{"compound": "Ca2Mg2Se3S", "space_group": "Amm2, no. 38", "method": "LDA", "volume of the conventional unit cell [Å³]": 373.6, "number of formula units Z": 2, "volume per atom [Å³]": 23.35}
{"compound": "Ni2PdIn3", "space_group": "Cmmm, no. 65", "method": "WC", "volume of the unit cell (12 atoms) [Å³]": 217.8}
{"compound": "Rb3TeF", "space_group": "Pm-3m, no. 221", "method": "r2SCAN+rVV10", "unit cell volume (5 atoms) [Å³]": 163.6}
{"compound": "Mg6PdAu2", "space_group": "P-3m1, no. 164", "method": "r²SCAN", "unit cell volume (9 atoms) [Å³]": 163.8}